DFT results

DFT (r2SCAN) run on tetragonal Ba1 La1 Rh1 Sr2 (#123) finished: reflectance dip wavelength = 630 nm, reflectance R(λ_dip) = 48 %
DFT (r2SCAN) run on monoclinic Li4 O6 Os1 Sc1 (#5) finished: C46 = -23.5 GPa